When monoclinic HfNbSe₂Te₂ (Cm, #8) is calculated with r2SCAN+D3(BJ), the mean Nb-site bond distance (CN = 6) is 2.720 angstrom.